β1-trinickel silicide (Ni3Si) / r²SCAN, harmonic, at constant volume / harmonic heat capacity at 298 K by r2SCAN 89.2 J/(mol K)
orthorhombic zinc nickel oxide (Zn2NiO4) [Imma] / DFT-r2SCAN / energy above hull 41 meV/atom / cohesive energy 4.01 eV/atom / states at Fermi level 0.28 per eV per atom / unenhanced Sommerfeld coefficient 4.62 mJ/(mol K²) / density 5.95 g/cm³
cubic barium strontium gold antimonide (BaSrAuSb) [F-43m] / DFT-PBEsol / lowest optical phonon at the zone centre (negative if imaginary) 41.47 cm⁻¹ / mean linear thermal expansion coefficient at 300 K 19.92 10⁻⁶/K / mean Grüneisen parameter at 300 K 1.821 / heat capacity at constant pressure at 300 K 101.72 J/(mol K) / entropy at 298.15 K 213.08 J/(mol K) / birefringence (extraordinary less ordinary index) 0.000
monoclinic rubidium tantalum chloride (RbTaCl6) [C2/c] / r²SCAN+rVV10 / vibrational entropy (50 K) 56.0 J/(mol K) / vibrational entropy (100 K) 128.8 J/(mol K) / vibrational entropy (200 K) 235.2 J/(mol K) / vibrational entropy (298 K) 307.2 J/(mol K) / vibrational entropy (600 K) 441.6 J/(mol K) / vibrational entropy (1000 K) 542.4 J/(mol K)
hexagonal zirconium tin sulfide (Zr5Sn3S) [P63/mcm] / DFT-r2SCAN / energy above hull 0.0 meV/atom / cohesive energy 5.56 eV/atom / states at Fermi level 0.40 per eV per atom / unenhanced Sommerfeld coefficient 8.55 mJ/(mol K²) / density 7.38 g/cm³ / formation energy with spin-orbit coupling -0.986 eV/atom
monoclinic yttrium silver tin selenide (Y2Ag3SnSe6) [C2/m] / DFT-r2SCAN / energy above hull 47 meV/atom / cohesive energy 3.96 eV/atom / states at Fermi level 0.19 per eV per atom / unenhanced Sommerfeld coefficient 5.4 mJ/(mol K²) / density 6.33 g/cm³ / formation energy with spin-orbit coupling -1.018 eV/atom
orthorhombic iron nickel silicide (Fe2Ni5Si) [Pbam] / DFT-r2SCAN / energy above hull 78 meV/atom / cohesive energy 4.85 eV/atom / states at Fermi level 0.81 per eV per atom / unenhanced Sommerfeld coefficient 15.28 mJ/(mol K²) / density 8.19 g/cm³
monoclinic CCrMnSi2Y2 [Cm] / DFT-r2SCAN / energy above hull 3 meV/atom / cohesive energy 5.18 eV/atom / states at Fermi level 0.24 per eV per atom / unenhanced Sommerfeld coefficient 3.92 mJ/(mol K²) / density 5.07 g/cm³
orthorhombic lanthanum iron carbide (La2FeC4) [Ibam] / DFT-r2SCAN / energy above hull 60 meV/atom / cohesive energy 6.36 eV/atom / states at Fermi level 0.39 per eV per atom / unenhanced Sommerfeld coefficient 6.44 mJ/(mol K²) / density 5.93 g/cm³
AuGa2 with silver occupying 1 out of 7 gold sites / DFT-r2SCAN / volume change on forming from the elements 1.87 % / heat of formation -0.180 eV/atom / energy above competing phases 0.013 eV/atom
SrMg2InGe [I4mm] / DFT-r2SCAN / energy above hull 14 meV/atom / cohesive energy 2.77 eV/atom / states at Fermi level 0.24 per eV per atom / unenhanced Sommerfeld coefficient 2.80 mJ/(mol K²) / density 4.21 g/cm³
TiAuAl [Cmcm] / PBEsol+DMFT / electronic heat capacity coefficient γ 12.897 mJ/(mol K²)
half-Heusler RhSbTi / DFT-r2SCAN / mean linear thermal expansion coefficient at 300 K 7.148 10⁻⁶/K / mean Grüneisen parameter at 300 K 1.643 / heat capacity at constant pressure at 300 K 70.35 J/(mol K) / entropy at 298.15 K 90.66 J/(mol K)
ZrNb5C4 [C2/m] / r²SCAN, harmonic, at constant volume / harmonic heat capacity at 298 K by r2SCAN 191 J/(mol K)
Sn2Se3 [Cc] / r²SCAN+rVV10 / isochoric heat capacity (50 K) 62.0 J/(mol K) / isochoric heat capacity (100 K) 95.5 J/(mol K) / isochoric heat capacity (200 K) 115.5 J/(mol K) / isochoric heat capacity (298 K) 120.0 J/(mol K) / isochoric heat capacity (600 K) 123.5 J/(mol K) / isochoric heat capacity (1000 K) 124.5 J/(mol K)
phenacite-type trigermanium tetranitride (Ge3N4) / first-order quasi-harmonic phonons in HSE06 (with r²SCAN's k-mesh correction) / mean linear thermal expansion at 300 K by HSE06 1.3 10⁻⁶/K / mean linear thermal expansion from 300 to 1000 K by HSE06 2.7 10⁻⁶/K / mean Grüneisen parameter at 300 K by HSE06 0.37 / thermal pressure coefficient at 300 K by HSE06 0.80 MPa/K / Reuss bulk modulus at 300 K by HSE06 198.4 GPa / heat capacity at constant pressure at 300 K by HSE06 114.1 J/(mol K) [lab value: bulk modulus 218 GPa (β)]
rhombohedral AsNiO4Tl [R-3] / harmonic phonons (r²SCAN, with PBEsol+U's Born charges) / ratio of the lowest phonon gap's upper edge to its lower (1 if there is no gap) by r2SCAN 1.2 / zero-point energy by r2SCAN 62.9 meV per atom / vibrational entropy at 298 K by r2SCAN 175.0 J/(mol K) / harmonic heat capacity at 298 K by r2SCAN 135.1 J/(mol K)
hexagonal intermetallic Y3NiPt2Zn3 [P-62m] / DFT-r2SCAN / energy above hull 0.0 meV/atom / cohesive energy 4.48 eV/atom / states at Fermi level 0.72 per eV per atom / unenhanced Sommerfeld coefficient 15.39 mJ/(mol K²) / density 8.92 g/cm³ / formation energy with spin-orbit coupling -0.826 eV/atom
monoclinic strontium nickel zirconium sulfide (Sr2Ni2ZrS5) [C2/m] / DFT-r2SCAN / vibrational entropy (50 K) 32 J/(mol K) / vibrational entropy (100 K) 105 J/(mol K) / vibrational entropy (200 K) 231 J/(mol K) / vibrational entropy (298 K) 320 J/(mol K) / vibrational entropy (600 K) 487 J/(mol K) / vibrational entropy (1000 K) 613 J/(mol K)
trigonal dicobalt carbide (Co2C) [P-31m] / PBEsol+DMFT / electronic heat capacity coefficient γ 10.203 mJ/(mol K²)
Ba3CaAg2 [C2/m] / DFT-r2SCAN / energy above hull 16 meV/atom / cohesive energy 2.50 eV/atom / states at Fermi level 0.83 per eV per atom / unenhanced Sommerfeld coefficient 11.76 mJ/(mol K²) / density 4.23 g/cm³
triclinic magnesium iron tin oxide (MgFeSn2O6) [P1] / r²SCAN+U / vibrational entropy (50 K) 8 J/(mol K) / vibrational entropy (100 K) 37 J/(mol K) / vibrational entropy (200 K) 111 J/(mol K) / vibrational entropy (298 K) 179 J/(mol K) / vibrational entropy (600 K) 329 J/(mol K) / vibrational entropy (1000 K) 451 J/(mol K)
beta-FeB [Pnma] / PBEsol+DMFT at 600 K with a fixed double counting, paramagnetic / paramagnet's gap by DMFT 0.0 eV / mass enhancement by DMFT 2.40 / electronic heat capacity coefficient γ by DMFT, per formula unit 21.0 mJ/(mol K²) / largest instantaneous local moment along one axis by DMFT 1.92 μB / lasting local moment by DMFT 0.94 μB [lab value: band gap 0 eV (a metal, no gap), Sommerfeld coefficient 10.33 mJ/(mol K²)]
Co2Pd2Ni [R3m] / PBEsol+DMFT / electronic heat capacity coefficient γ 90.10 mJ/(mol K²)
Sr2Ag2Ge [C2/m] / DFT-r2SCAN / energy above hull 79 meV/atom / cohesive energy 3.02 eV/atom / states at Fermi level 0.53 per eV per atom / unenhanced Sommerfeld coefficient 6.20 mJ/(mol K²) / density 5.37 g/cm³
tetragonal barium ruthenium arsenide (BaRuAs) [P4/nmm], (001)-plane biaxial strain: -1% / PBEsol+DMFT / electronic heat capacity coefficient γ 5.787 mJ/(mol K²)
tetragonal intermetallic BaSrIn2 [P4/mmm] / DFT-r2SCAN / energy above hull 29 meV/atom / cohesive energy 2.70 eV/atom / states at Fermi level 0.50 per eV per atom / unenhanced Sommerfeld coefficient 4.72 mJ/(mol K²) / density 5.24 g/cm³
tetragonal intermetallic V5W2Cr [I4/mmm] / DFT-r2SCAN / energy above hull 44 meV/atom / cohesive energy 5.35 eV/atom / states at Fermi level 1.07 per eV per atom / unenhanced Sommerfeld coefficient 20.16 mJ/(mol K²) / density 10.19 g/cm³ / formation energy with spin-orbit coupling 0.004 eV/atom
WMo3 [P4/mmm] / DFT-r2SCAN / energy above hull 3 meV/atom / cohesive energy 6.22 eV/atom / states at Fermi level 0.51 per eV per atom / unenhanced Sommerfeld coefficient 4.76 mJ/(mol K²) / density 12.47 g/cm³ / formation energy with spin-orbit coupling 0.004 eV/atom
tetragonal indium gallium telluride (In2GaTe4) [I-42m] / r²SCAN+rVV10 / energy above hull 100 meV/atom / cohesive energy 2.94 eV/atom / states at Fermi level 0.34 per eV per atom / unenhanced Sommerfeld coefficient 5.60 mJ/(mol K²) / density 5.56 g/cm³ / formation energy with spin-orbit coupling -0.315 eV/atom
MgCo2RuC [P4/mmm] / DFT-r2SCAN / energy above hull 79 meV/atom / cohesive energy 4.98 eV/atom / states at Fermi level 0.54 per eV per atom / unenhanced Sommerfeld coefficient 6.35 mJ/(mol K²) / density 7.27 g/cm³
hexagonal Ba2GeSiZn2 [P-6m2] / DFT-r2SCAN / energy above hull 1 meV/atom / cohesive energy 3.13 eV/atom / states at Fermi level 0.19 per eV per atom / unenhanced Sommerfeld coefficient 2.64 mJ/(mol K²) / density 5.14 g/cm³